First-principles data

Compound  Space group  Method  Result
beta-InSe  P63/mmc  PET-OMat-S+D3(BJ) (machine-learned potential)  unit-cell volume (8 atoms) 236.3 Å³
Ge<sub>3</sub>Si<sub>5</sub>  I-42m, tetragonal  HISS  cell volume (16 atoms) 331.9 Å³
Ta6GeSi  Pm-3  r2SCAN meta-GGA  unit-cell volume 134.8 Å³; number of formula units Z 1; volume per atom 16.85 Å³
hexagonal vanadium disilicide  -  r2SCAN meta-GGA  conventional cell volume (Z = 3) 112.5 Å³